Compound	Symmetry	Method	Unit cell volume [Å³]	Number of atoms in the cell	Volume per atom [Å³]
ordered GaAs0.2Sb0.8	#8	HISS+SOC	541.3	20	27.06